formula  symmetry  system  theory  remark  result
BaPbC2O6  C2/c, No. 15  -  r2SCAN  -  heat of formation -1.95 eV per atom
AlAg2BSe4  I-4, No. 82  -  r2SCAN  -  largest linear electro-optic coefficient 2.46 pm/V; (n³r)_max 45.4 pm/V; maximum electro-optic figure of merit n³r/ε (ε along the field) 4.75 pm/V
a-SiB0.314C1.314N0.229 (mass density 2.866 g cm⁻³)  -  -  r2SCAN+rVV10  a learned potential made the glass; this method failed its lab check; its conductivities tend to be low  κ_AF(300 K) 1.43 W/(m K); α(300 K) 0.658 mm²/s
CsGeBrF2  P2_1/m, No. 11  -  r2SCAN+rVV10  -  modulus of the germanium nuclear quadrupole coupling e²Qq/h 82.0 MHz; position of the highest-frequency peak in the germanium NQR spectrum 13.5 MHz; Br-site V_zz 22.5 ×10²¹ V/m²; asymmetry parameter of the electric field gradient at Br 0.04; modulus of the bromine nuclear quadrupole coupling e²Qq/h 168 MHz; position of the highest-frequency peak in the bromine NQR spectrum 84.0 MHz
C7H4N2F2  P-1, No. 2  -  HSE06  -  computed band gap E_g 4.66 eV
CoYTeO6  P-31c, No. 163  -  r2SCAN+U  -  B/G ratio 2.02; longitudinal sound velocity v_L 6.99 km/s; shear sound velocity 3.82 km/s; mean acoustic wave velocity 4.26 km/s; T_Debye 556 K; amorphous limit of the lattice thermal conductivity 1.6 W/(m K)
Ba5Mg4Ag4  I4/m  -  r2SCAN  -  ρλ along the worst axis 32.9 ×10⁻¹⁶ Ω m²
SnCu4P10  R3m, No. 160  -  HSE06 + spin-orbit coupling  -  Seebeck coefficient S of the undoped material at 600 K -490 μV/K; Seebeck coefficient S of the undoped material at 900 K -356 μV/K
La2SrSe4  I-42d, No. 122  -  r2SCAN+rVV10 and r2SCAN  -  Froehlich coupling parameter of the electron polaron 1.49; electron-polaron binding energy E_b 37 meV; electron effective mass including polaronic renormalisation 0.80 m_0; average ħω_LO 25 meV
SnY6S5  C2/m, No. 12  -  r2SCAN  -  real part ε_1 of the complex permittivity for 633 nm light 1.7; ε″(633 nm) 5.5
Y4MgZn  P4/mmm  -  r2SCAN  metallic, and in good metals electrons carry most of the heat  B/G ratio 1.64; longitudinal sound velocity v_L 4.39 km/s; shear sound velocity 2.55 km/s; mean acoustic wave velocity 2.83 km/s; T_Debye 277 K; amorphous limit of the lattice thermal conductivity 0.57 W/(m K)
Sr4Zn3Sb8  I-42m  -  r2SCAN+rVV10  -  mean Bader basin volume V_Bader of Sr 20.1 Å^3; mean Bader basin volume V_Bader of Zn 16.9 Å^3; mean Bader basin volume V_Bader of Sb 37.5 Å^3
CdGeAsP  Cc, No. 9  point defect Ni_Ge  r2SCAN with HSE06 band edges  -  FWHM at 300 K of the luminescence from hole capture by a centre of charge -2 0.20 eV
CsOsC3O3Cl3  P21/c  -  r2SCAN shifted to the HSE06 gap  -  photon energy at which the direct absorption coefficient reaches 1 μm⁻¹ 5.09 eV; computed absorption onset relative to the band gap 0.00 eV; photon energy at which the direct absorption coefficient reaches 10 μm⁻¹ 5.14 eV; linear absorption coefficient (direct transitions, 589 nm) 0.00 per μm; theoretical maximum power conversion efficiency of a 0.5 μm thick solar cell from direct absorption 0.0 %
Al5In  P4/mmm, No. 123  -  r2SCAN  -  crystallographic density D_x 3.93 g/cm^3
beta-Y2Si2O7  C2/m  -  r2SCAN  -  vibrational free energy F_vib at T = 50 K 84 meV/atom; vibrational free energy F_vib at T = 100 K 83 meV/atom; vibrational free energy F_vib at T = 200 K 75 meV/atom; vibrational free energy F_vib at T = 298 K 61 meV/atom; vibrational free energy F_vib at T = 600 K -14 meV/atom; vibrational free energy F_vib at T = 1000 K -167 meV/atom